DFT results

[DFT-r2SCAN] orthorhombic Eu₂TiO₅: saturation magnetisation μ_0M_s = 1.24 T
[r2SCAN+U] K2TlPuF6 [P21/c]: saturation magnetisation μ_0M_s = 0.29 T
[DFT-r2SCAN] intermetallic Sc₃ZnAl [Cmcm, orthorhombic]: saturation magnetisation μ_0M_s = 0.15 T, degree of spin polarisation at the Fermi energy = -9 %
[DFT-r2SCAN] Cr₅Te₆Se₂ [C2/m, monoclinic]: saturation magnetisation μ_0M_s = 0.53 T, degree of spin polarisation at the Fermi energy = 46 %